Formula & Symmetry & System & Method & Remark & Result \\
\hline
Pb4 S2 Sn1 Te3 & I4mm & - & r²SCAN & doubtful: the gap is so narrow that the bands may be inverted & electron effective mass 0.31 m_e \\
zabuyelite (Li2CO3) & C2/c & - & r²SCAN & - & field gradient Vzz (Li) 0.075 ×10²¹ V/m²; field gradient's asymmetry (Li) 0.90; quadrupole coupling size (Li) 0.073 MHz; highest NQR line (Li) 0.041 MHz; field gradient Vzz (C) 3.16 ×10²¹ V/m²; field gradient's asymmetry (C) 0.13 \\
chromium nitride & I4/mmm & -1% biaxial strain in the (110) plane & HSE & - & magnetic moment 0.00 μB/atom \\
Bi1 Rb3 S6 Tm2 & C2/m & - & r2SCAN+rVV10 shifted to the HSE06 gap & 4f levels left out & onset of direct absorption at 1 per μm 3.90 eV; theoretical onset above band gap 0.35 eV; onset of direct absorption at 10 per μm 3.97 eV; direct absorption at 589 nm 0.00 per μm; efficiency of an ideal solar cell 0.5 μm thick by direct absorption 0.1 % \\
Mn1 O9 S3 & Cc & - & HSE & - & electronic permittivity 2.43; refractive index 1.56; birefringence 0.087; reflectance below the gap 0.048; electronic polarisability 14.7 Å³ per formula unit \\
As1 S3 Te3 Y8 & R3̄m & - & r2SCAN+rVV10 & - & reflectance (450 nm) 27 %; reflectance (550 nm) 38 %; reflectance (633 nm) 45 %; reflectance (650 nm) 46 % \\
Sc1 Y2 Zn6 & P6/mmm & - & r²SCAN & - & formation energy -0.41 eV/atom \\
Ba2 Ge4 La2 O13 & C2/c & - & r²SCAN & - & mean Bader charge (Ba) 1.66 e; mean Bader charge (La) 2.23 e; mean Bader charge (Ge) 2.42 e; mean Bader charge (O) -1.34 e \\
antiperovskite SrPt₃P & - & - & r²SCAN & - & shear modulus 58.2 GPa; Young's modulus 154 GPa; Poisson ratio 0.32; density 12.7 g/cm³; hydrostatic bulk modulus 141 GPa; universal anisotropy index 0.10 \\
K1 Li1 Pu1 S3 & Cmcm & - & r²SCAN & - & hole mass (along a) 0.85 m_e; hole mass (along c) 1.5 m_e; hole mass (along b) 14 m_e \\
Ca4 Pd5 Zr1 & - & (110) film, about 10 Å thick ({110} on the underlying cubic axes) & SG4 & - & work function 3.03 eV \\
Ga3 Ir4 Sn1 Sr2 & P4̄m2 & - & r²SCAN & - & states at Fermi level with spin-orbit coupling 0.42 per eV per atom \\
Al2 As2 Ga1 Sb1 & I4̄m2 & - & HSE & - & theoretical smallest direct gap 1.706 eV \\
Mg4 Mn1 Se1 Te4 & I4̄ & at 300 K & r2SCAN+rVV10 & - & frequency below which heat is carried (50%) 30 cm-1; frequency below which heat is carried (90%) 65 cm-1 \\
Am2 Rb1 S8 Sb1 & Cm & - & r2SCAN+rVV10 & - & resistivity times mean free path along worst axis 380 ×10⁻¹⁶ Ω m²; spin polarisation of current 100 % \\
Bi5 In5 Sn2 & C2/m & (010) facet & RPBE & - & work function 3.68 eV \\